C₂H₂B₃N₃ (R3m); r2SCAN+rVV10; bulk elastic modulus 125 GPa
La2NiAs2 (I4/mmm); DFT (LDA); DOS within ~0.2 eV of E_F 0.329 states/eV per atom
CaY₆S₈ (Fm3̄m); DFT-r2SCAN; stiffness matrix element C11 202 GPa; stiffness matrix element C12 25.6 GPa; stiffness matrix element C44 37.2 GPa
A15 Nb₃Au(111) on trigonal Ge₂Sb₂Te₅(0001); r2SCAN+rVV10 with HSE06 band edges (remark: this method failed a lab check: a barrier's change between two metals on one substrate); n-type Schottky barrier 0.47 eV; p-type Schottky barrier -0.13 eV
corundum (alumina), Mg-Cl pair (Mg(Al)–Cl(O)); PBE0; (2+/0) charge transition level above the VBM 0.98 eV
Mn6RhPt (P4/mmm); DFT-r2SCAN; plasma frequency ω_p 3.65 eV; RMS Fermi velocity 4.33 ×10⁵ m/s; product of resistivity and mean free path 17.4 ×10⁻¹⁶ Ω m²; smallest intraband plasma frequency 2.92 eV; ħω_p (max) 3.96 eV; resistivity × MFP along the best axis 15.2 ×10⁻¹⁶ Ω m²
Au₂AgSn (Pm); DFT-PBEsol; ⟨d⟩ from the Ag site to its 7 NNs 2.877 angstrom
Na₂LiTiCl₆ (P1); r2SCAN+U; d_NN(Ti–Cl) 2.42 angstrom; d_NN(Li–Cl) 2.49 angstrom; d_NN(Na–Cl) 2.73 angstrom
Mg3MnPt4 (Pmma); DFT-r2SCAN; largest on-site spin moment (sphere-integrated) 4.09 μB; energy difference E_non-AM − E_AM between the most stable non-altermagnetic and altermagnetic orders -34 meV per magnetic atom
CuMnO2 (C2/m); rVV10; c33 349 GPa; c44 29.4 GPa; c66 37.8 GPa
ordered Ta₁.₈Nb₀.₂O₅ (I4̄); DFT-r2SCAN; average phonon frequency of the Ta atoms 188 cm^-1; average phonon frequency of the Nb atoms 273 cm^-1; average phonon frequency of the O atoms 442 cm^-1
Hf3Ni7 (P-1); DFT-r2SCAN; average Bader charge of Hf 1.59 e; average Bader charge of Ni -0.68 e
Ba₃Sb₂P (P6̄2m); DFT-HSE06; calculated VBM–CBM gap 0.81 eV
Mo₆ZnSi (Pm3̄); DFT-r2SCAN; ε_2^inter(3 eV) 28; ε_2^inter(5 eV) 14
BiSc(BO₃)₂ (R3̄); DFT-r2SCAN; stiffness matrix element C11 293 GPa; stiffness matrix element C12 120 GPa; stiffness matrix element C13 109 GPa; stiffness matrix element C33 163 GPa; stiffness matrix element C44 63.7 GPa; stiffness matrix element C14 26.9 GPa
SrIrIn (Pnma); DFT-r2SCAN; formation energy -0.45 eV per atom
K₂CaZr₃O₈ (R3m); r2SCAN shifted to the HSE06 gap; refractive index n (λ → ∞) 1.78; optical permittivity ε_opt 3.17; RI at 589 nm 1.81; birefringence Δn at long wavelengths 0.144; birefringence (λ = 589 nm) 0.155; Abbe value 39
wurtzite gallium nitride, Li-Ge pair (Li(Ga)–Ge(Ga)); DFT-HSE06; (+/0) charge transition level above the VBM 0.24 eV; donor ionization energy (+/0) 2.96 eV; acceptor ionization energy (0/-) 0.80 eV; (0/-) charge transition level below the CBM 2.40 eV
Y2CrZnAs2O2 (P-4m2); DFT-r2SCAN; ε_2^inter(0.5 eV) 17; ε_2^inter(0.75 eV) 5.0; ε_2^inter(1 eV) 8.2; ε_2^inter(1.25 eV) 5.1; ε_2^inter(1.5 eV) 0.65; ε_2^inter(2 eV) 0.66
Fe₂IrCl₈ (Cm); r2SCAN+U+rVV10 shifted to the HSE06 gap; calculated offset of the absorption onset above the band gap 0.26 eV; absorption threshold for vertical transitions at α = 10 μm⁻¹ 1.89 eV; 589 nm absorption coefficient due to k-conserving transitions 8.8 per μm; ideal solar conversion efficiency of a 0.5 micron thick PV cell without phonon-assisted absorption 25.2 %
ordered Hg₀.₂₅Cd₀.₇₅Te (P4̄3m), inner-shell 3d electrons of Te atoms, reference: NiTe2, in space group 164; DFT-r2SCAN; binding energy relative to the valence band maximum 572.10 eV; core-level binding energy shift -0.52 eV; initial-state contribution to the binding energy shift -1.31 eV; final-state contribution to the CLS 0.79 eV
Sc₂MgSnN (P4/mmm); DFT-r2SCAN; formation energy -1.10 eV per atom
CaSn₂O₃ (Pnma); r2SCAN+rVV10; stiffness matrix element C11 136 GPa; stiffness matrix element C12 11.8 GPa; stiffness matrix element C13 20.5 GPa; stiffness matrix element C22 42.5 GPa; stiffness matrix element C23 11.9 GPa; stiffness matrix element C33 58.7 GPa
LiGdO2 (Pnma); DFT-r2SCAN; calculated VBM–CBM gap 4.67 eV
FeThBr₆ (C2/c); r2SCAN+U+rVV10; Néel temperature T_N 0.90 K; T_ord (mean field) 1.6 K; Curie–Weiss temperature -3.3 K; total magnon bandwidth W_mag 0.31 meV
NaIn₃Cr₂Cl₉ (C2/m); r2SCAN+U+rVV10; n-type DOS effective mass 0.79 m₀; 300 K effective density of conduction-band states N_C 1.8e+19 cm⁻³; ΔE to next CB (same spin) 0.14 eV; separation between the spin-up and spin-down conduction band minima 2.14 eV; valence-band hole effective mass 1.4 m₀; density of states effective mass of holes 1.1 m₀
CsHg2MnI8 (P-1); r2SCAN+U+rVV10; Mn magnetic moment 4.44 μB
SrPd₂In₅ (Immm); DFT-r2SCAN; calculated VBM–CBM gap 0.00 eV
SrLa2O4 (Fd-3m), Cr on La's site, in the growth that favours it most; r2SCAN with HSE06 band edges; E_form at the VBM (q = +3) -2.68 eV; E_form at the VBM (q = +2) -1.80 eV; E_form at the VBM (q = 0) 2.24 eV; E_form at the VBM (q = -1) 6.16 eV; E_form at the VBM (q = -2) 11.38 eV
L21 YbPd₂Sn; DFT-r2SCAN; shear modulus μ 31.3 GPa; E 85.9 GPa; ν 0.37; theoretical density 11.1 g/cm3; hydrostatic bulk modulus 111 GPa; universal anisotropy index A^U 0.15
GeH2SI2 (Cmc21); r2SCAN+rVV10 shifted to the HSE06 gap; calculated offset of the absorption onset above the band gap 0.20 eV; absorption threshold for vertical transitions at α = 10 μm⁻¹ 2.24 eV; 589 nm absorption coefficient due to k-conserving transitions 0.00 per μm; ideal solar conversion efficiency of a 0.5 micron thick PV cell without phonon-assisted absorption 17.1 %
C₆H₆CuIN₂O (P2₁/c); r2SCAN+rVV10; V_zz(Cu) -5.94 ×10²¹ V/m²; asymmetry parameter of the electric field gradient at Cu 0.45; absolute value of the nuclear quadrupole coupling constant of copper 31.6 MHz; highest zero-field quadrupole resonance frequency of the Cu nuclei 16.3 MHz; V_zz(O) -13.8 ×10²¹ V/m²; asymmetry parameter of the electric field gradient at O 0.40